We ran HSEsol on PbSiGe₂ (C2/m) and found that its unit cell volume (Z = 4) is 404.4 Å³.
We ran PET-OMat-S+D3(BJ) (machine-learned potential) on C₁₂H₁₀Cl₂HgN₂O₄ (P1̄) and found that its unit cell volume (Z = 1) is 350.5 Å³.